DFT results

- In3GaAs2NSb (space group Cm): DFT (r2SCAN) theoretical density 5.837 g cm⁻³, average distance from each atom to its closest neighbor 2.394 Å, unit-cell parameter a 13.88 Å, length of lattice vector b 4.032 Å, c 7.226 Å, conventional unit cell angle β 100.0 °